formula & space group & theory & cell volume (14 atoms) [Å³] \\
\hline
strontium indium sulfide & I422 & r2SCAN & 368.0 \\